CsTiO(PO<sub>4</sub>) (P-3, No. 147) / r2SCAN / volume of the unit cell (Z = 2) 271.0 Å³
β-cristobalite SiO<sub>2</sub> (I-42d, No. 122) / Tersoff (force field) / cell volume V (12 atoms) 191.3 Å³
BeHg<sub>2</sub>Cd<sub>2</sub>S<sub>5</sub> (Imm2, No. 44) / PET-OMAD-S (machine-learned potential) / unit cell volume 449.4 Å³ / number of formula units Z 2
Ir<sub>2</sub>HgGa (Pm-3m, No. 221) / PET-OMAD-S (machine-learned potential) / unit cell volume (Z = 4) 243.8 Å³